- tetragonal ZrS (001)/stannite Ag₂ZnSnS₄ (001) stack: r2SCAN+rVV10 (remark: this method failed a lab check: work of separation) work of separation 0.46 J m-2
- MgZr3Ti2 (space group P4/mmm): HSE06 V/N 21.3 Å^3/atom